DFT results

At the r2SCAN+rVV10 level, C16H18N4S2 [P21/c] shows a calculated band gap of 2.1 eV.